DFT results

crystal, symmetry, system, theory, remark, result
As1 Rh1 S1, Pca2_1, -, HSE06, -, theoretical lowest direct band-gap energy E_dir 2.302 eV
cubic SrTl (110) on a tetragonal BaZrN2 (001) substrate, -, -, r2SCAN+rVV10 with HSE06 band edges, this method failed a lab check: a barrier's change between two metals on one substrate, φBn 0.575 eV; φBp 1.41 eV
Ba3Au3Al, C2/m, -, r²SCAN, -, "plasma energy ħω_p 2.41 eV; √⟨v_F²⟩ 3.35 ×10⁵ m/s; bulk resistivity × electron mean free path 30.8 ×10⁻¹⁶ Ω m²; ħω_p,min 1.72 eV; highest plasma frequency ωp in any direction 2.92 eV; best-axis ρλ 22.9 ×10⁻¹⁶ Ω m²"
Li1 N1, Immm, -, r²SCAN, -, resistivity ρa at T = 300 K 10 μΩ·cm; ρb(300 K) 60 μΩ·cm; resistivity parallel to c at 300 K 51 μΩ·cm
ceria (CeO2), Fm-3m, Sc on Ce's site, r²SCAN, the host may rearrange around Sc_Ce(+1); the host may rearrange around Sc_Ce(+2), ε(+2/+1) − Ev -0.06 eV
Ba1 Ge1 Se4 Sr1, P2_1/m, -, r2SCAN+rVV10, -, bulk elastic modulus 34 GPa
B6 O15 Tm4, C2/c, -, r²SCAN, -, mass density 7.09 g/cm^3; energy relative to competing phases 37 meV/atom
MgZr6Sn, P-6m2, "neutral Sn interstitial, 24-atom cell, from the pure elements", MACE-MPA-0 (machine-learned potential), -, defect formation energy 1.58 eV
Ag1 Au1 Ba4 O6, Cmcm, O_i, r2SCAN with HSE06 band edges, further charges may be stable, ε(0/−1) − Ev 0.98 eV; Ec − ε(0/−1) 2.08 eV; ε(−1/−2) − Ev 2.22 eV; Ec − ε(−1/−2) 0.84 eV
Ca2SnO4, Pbam, at 300 K, r²SCAN, -, κph 11 W m-1 K-1; isotopically pure κph 12 W m-1 K-1; lattice thermal conductivity κL for 100 nm grains 7.4 W m-1 K-1; lattice contribution to the thermal diffusivity 4.5 mm²/s; volumetric specific heat at constant volume 2.53 MJ/(m³ K); mode-heat-capacity-weighted average anharmonic linewidth as a percentage of frequency 1.4
C15 ScNi2, -, "(100) surface, spin polarization neglected", r²SCAN, -, vacuum work function 3.68 eV
P4/mmm MnIr(110) on P43212 SiO2(001), -, -, r2SCAN+rVV10, -, shortest nearest-neighbour distance across the interface 1.86 Å
Bi1 In1, I4/m, "(100) surface, d_slab = 12.0 Å", PBEsol, -, vacuum work function 3.97 eV
C10H11Cl5N2Re, P2_1/m, -, r2SCAN+rVV10, -, formation energy from the elements -0.28 eV atom⁻¹
C22 F14, C2/m, under 2 GPa, HSE06+D3, -, lowest ω_opt(Γ) (< 0 if imaginary) 20.78 cm⁻¹
Ni2 Sc3 Zn1, P4/mmm, -, r²SCAN, -, interband imaginary permittivity ε″ at 3 eV 11; interband imaginary permittivity ε″ at 5 eV 9.6
Ba1 Ca1 La2 Pt1, P4/mmm, -, r²SCAN, -, "plasma energy ħω_p 2.69 eV; √⟨v_F²⟩ 3.48 ×10⁵ m/s; bulk resistivity × electron mean free path 24.8 ×10⁻¹⁶ Ω m²; ħω_p,min 2.39 eV; highest plasma frequency ωp in any direction 2.83 eV; best-axis ρλ 22.8 ×10⁻¹⁶ Ω m²"
In3 Ir2 La3, C2/m, -, r²SCAN, -, ⟨V_Bader⟩(La) 24.0 Å^3; ⟨V_Bader⟩(Ir) 25.7 Å^3; ⟨V_Bader⟩(In) 29.2 Å^3
anti-Ruddlesden-Popper Sr4Sb2O, -, -, r2SCAN + spin-orbit coupling, -, "thermopower S (undoped, a direction, 600 K) -344 μV/K; thermopower S (undoped, a direction, 900 K) -247 μV/K; intrinsic Scc(600 K) -136 μV/K; intrinsic Scc(900 K) -113 μV/K"
Ga1 N4 Sb1 Zn2, Pna2_1, -, r2SCAN+rVV10, -, mass density 6.37 g/cm^3; energy relative to competing phases 3 meV/atom; cohesive energy 3.77 eV atom⁻¹
Ge1 Nb1 Rh1, F-43m, B_Ge, HSE06, further charges may be stable, ε(+1/−1) − Ev 0.26 eV; Ec − ε(+1/−1) 1.08 eV
Sr0.938Ni0.062O, Fm-3m, random alloy, HSE06, -, theoretical electronic band gap 4.13 eV
ordered Mo1.5W1.5Pt, C2, -, HSE06, -, formation energy from the elements 0.06 eV atom⁻¹
S2 Sb2 Se1, R-3m, -, r2SCAN+rVV10, -, effective mass of holes in the a–b plane 0.60 m_0; mh* along c 0.51 m_0
Ga1 Si1 Te1, R-3m, mobile electrons, r2SCAN + spin-orbit coupling, "The undoped crystal's own electrons and holes change the coefficient by 10 μV/K or more up to 10¹⁸ per cm³ at 900 K, and the second set's often at heavier doping and lower temperature too. Those values hang on the gap, and on giving electrons and holes the same relaxation time. r2SCAN usually makes a gap too narrow. HSE06 gives these bands a gap of 1.08 eV", "S (900 K, doping 1e+18 cm⁻³) -398 μV/K; S (900 K, doping 1e+19 cm⁻³) -452 μV/K; S (900 K, doping 1e+20 cm⁻³) -267 μV/K; S (900 K, doping 1e+21 cm⁻³) -120 μV/K"
Ag2TiTeO6, R3, -, r²SCAN, -, elastic stiffness C15 0.9 GPa
LiAgPd2F6, R3, -, r²SCAN, -, theoretical electronic band gap 1.92 eV
film of titanium (0001) on C49-type hafnium disilicide (101), -, -, r2SCAN+rVV10, this method failed its lab check, W_sep 4.42 J/m2; work of adhesion (capped at twice the metal surface energy) 4.42 J/m2; contact angle 33 deg
a-TeO (atomic ratio Te:O = 33.3:66.7), -, "C_O, averaged over sites", HSE06, this method failed its lab check; a learned potential made the glass, ε(+2/0) − Ev 2.03 eV; Ec − ε(+2/0) 1.89 eV; ε(0/−2) − Ev 2.42 eV; Ec − ε(0/−2) 1.51 eV
Bi1 F11 Pd2, I4/mcm, -, r²SCAN, -, F 2p orbital occupancy per atom 5.5; occupied F 2p band center relative to the valence band maximum -2.95 eV
La1 Na3 S6 U2, C2/m, -, r²SCAN, -, distance between the nearest uranium and sulfur atoms 2.83 Å; distance between the nearest lanthanum and sulfur atoms 2.89 Å; distance between the nearest sodium and sulfur atoms 2.93 Å
LaIrGe, I41md, "(112) surface, ending in Ge over La", r²SCAN, -, vacuum work function 3.70 eV